Computed values

At the GGA-PBEsol level, Hf2Si3Ti [P-3m1] shows a density of 7.680 g/cc, a nearest-neighbor distance averaged over all atoms of 2.584 Å, a unit cell dimension a of 3.778 Å, a c-axis length of 8.554 Å and a ⟨d⟩ from the Si site to its 6 NNs of 2.607 Å. At the GW (G0W0@PBE) level, KF [Fm-3m] shows a calculated direct gap Eg,dir of 9.817 eV. In the lab, it shows a band gap of 10.5 eV. At the GGA-PBEsol level, AlAs2B [P-4m2] (at 6 GPa) shows a V/N of 17.1 Å3/atom. According to GGA-PBEsol, LuBr2 [Fm-3m] has a density of electronic states g(E) within roughly 0.2 eV on either side of the Fermi level of 0.857 states/eV per atom, an average vF of 3.641 10⁵ m/s, a direction-averaged ωp of 3.939 eV and a ⟨ρλ⟩ (orientational average) of 14.45 10⁻¹⁶ Ω m². At the r²SCAN level, Ag2Li2Se4Si [Ccce] shows a density of 4.01 g/cc, a signed distance to the hull of all other phases (positive above) of 33 meV atom⁻¹ and a cohesive energy of 3.31 eV/atom. According to GGA-PBEsol, CuHf2 [I4/mcm] has a logarithmic average phonon frequency ω_log of 7.8 meV, a London magnetic penetration depth of the defect-free crystal of 82 nm, a coherence length ξ of the defect-free superconductor of 17 nm, a superconducting gap anisotropy on the Fermi surface of 33 % and a twice the first moment of the Eliashberg function α²F(ω) of 141 meV². According to LDA, half-Heusler NbFeBi [F-43m] has a wavenumber of the lowest-lying optical phonon at the Brillouin zone centre (negative if imaginary) of 185.8 cm-1. At the r2SCAN+rVV10 level, HgO2Rb2 [I4/mmm] shows a net magnetic moment μ of 0.00 μB/atom. At the r2SCAN+rVV10, for the best-conducting or the mean polarisation level, B4CaPt6 [P-3m1] shows an energy of the first plasmon for the polarisation of highest conductivity or averaged over polarisations of 16.12 eV. At the GGA-PBEsol level, Co2HfSi2 [I4/mmm] shows a bulk modulus B0 of 207 GPa. According to r²SCAN, B6Na [Pm-3m] has an E_form of -0.06 eV/atom. At the r²SCAN level, As2Na2Pd [P21/c] shows a net magnetic moment μ of 0.00 μB/atom. According to r2SCAN+rVV10, CoMnPN3 [Cc] has a density of 4.94 g/cc, a signed distance to the hull of all other phases (positive above) of -17 meV atom⁻¹ and a cohesive energy of 4.91 eV/atom. At the r2SCAN+U level, TbAcFe2O6 [Pmc21] shows a bulk modulus B0 of 179 GPa. At the r²SCAN level, ordered Mg0.5Zn0.5 [Pmma] (remark: doubtful: the cell and its end members may not have kept one structure) shows a ΔE_mix vs. P63/mmc Zn and P63/mmc Mg of -82.68 meV atom⁻¹. At the r2SCAN+U level, LiO6RuW [P-421m] shows a density of 6.71 g/cc and a signed distance to the hull of all other phases (positive above) of 27 meV atom⁻¹.